First-principles data

r2SCAN + spin-orbit coupling gives hexagonal GeMn3Sn2 [P6/mmm] a dimensionless magnetic hardness (κ) of 0.92, a theoretical maximum energy product of 132 kJ/m³ and a spin-only magnetisation of 0.82 T.